Computed values

tetragonal intermetallic RhAu₂Zn₅ (I4/mmm) | r2SCAN | perceptual lightness L*: 80 | CIE 1976 a* coordinate: 3 | color parameter b*: 8 | chroma in the CIE L*a*b* colour space: 8
rhombohedral intermetallic Sr₂IrCu (R3m) | r²SCAN+rVV10 | perceptual lightness L*: 70 | CIE 1976 a* coordinate: 5 | color parameter b*: -3 | chroma in the CIE L*a*b* colour space: 6
orthorhombic intermetallic VMo₂ (Cmcm) | r2SCAN | perceptual lightness L*: 82 | CIE 1976 a* coordinate: -1 | color parameter b*: 2 | chroma in the CIE L*a*b* colour space: 2
monoclinic rhodium palladium germanide Rh₃PdGe₄ (Pm) | r2SCAN | perceptual lightness L*: 77 | CIE 1976 a* coordinate: -2 | color parameter b*: 1 | chroma in the CIE L*a*b* colour space: 2
Zr6CN2 (P-31m) | r2SCAN | perceptual lightness L*: 72 | CIE 1976 a* coordinate: 2 | color parameter b*: 5 | chroma in the CIE L*a*b* colour space: 5
tetragonal titanium aluminum nitride Ti₆Al₂N (I4/mmm) | r2SCAN | perceptual lightness L*: 75 | CIE 1976 a* coordinate: 0.00 | color parameter b*: -8 | chroma in the CIE L*a*b* colour space: 8
hexagonal zirconium oxide Zr₃O (P6₃22) | r2SCAN | perceptual lightness L*: 78 | CIE 1976 a* coordinate: -3 | color parameter b*: 0.00 | chroma in the CIE L*a*b* colour space: 3
LaMo2Ge2C (P4/mmm) | r2SCAN | perceptual lightness L*: 75 | CIE 1976 a* coordinate: 4 | color parameter b*: 5 | chroma in the CIE L*a*b* colour space: 7
triclinic intermetallic Pt₂Ag₂Au₅ (P1̄) | r2SCAN | perceptual lightness L*: 82 | CIE 1976 a* coordinate: 1 | color parameter b*: 6 | chroma in the CIE L*a*b* colour space: 6
tetragonal intermetallic TiVGa₂ (P4/mmm) | r2SCAN | perceptual lightness L*: 75 | CIE 1976 a* coordinate: 0.00 | color parameter b*: 1 | chroma in the CIE L*a*b* colour space: 1
tetragonal HfGeS (I4/mmm) | r2SCAN | perceptual lightness L*: 69 | CIE 1976 a* coordinate: -2 | color parameter b*: -8 | chroma in the CIE L*a*b* colour space: 8
ZrTi2W (P4/mmm) | r2SCAN | perceptual lightness L*: 79 | CIE 1976 a* coordinate: 0.00 | color parameter b*: 5 | chroma in the CIE L*a*b* colour space: 5
Cu6InGe (Pmm2) | r2SCAN | perceptual lightness L*: 77 | CIE 1976 a* coordinate: 2 | color parameter b*: -7 | chroma in the CIE L*a*b* colour space: 7
hexagonal intermetallic Y₅NiPb₃ (P6₃/mcm) | r2SCAN | perceptual lightness L*: 74 | CIE 1976 a* coordinate: 0.00 | color parameter b*: -4 | chroma in the CIE L*a*b* colour space: 4
orthorhombic holmium copper germanide Ho₂CuGe₆ (Amm2) | r2SCAN | perceptual lightness L*: 83 | CIE 1976 a* coordinate: 0.00 | color parameter b*: 2 | chroma in the CIE L*a*b* colour space: 2
hexagonal platinum bismuth telluride Pt₂BiTe (P6̄m2) | r2SCAN | perceptual lightness L*: 84 | CIE 1976 a* coordinate: 1 | color parameter b*: 5 | chroma in the CIE L*a*b* colour space: 5